orthorhombic Mg2Pd3Cu3 [Pmmm, #47] by r2SCAN -> principal EFG component V_zz at the Mg site 0.45 ×10²¹ V/m², η of the EFG at Mg 0.60, magnitude of the Mg quadrupole coupling constant 2.18 MHz, position of the highest-frequency peak in the magnesium NQR spectrum 0.615 MHz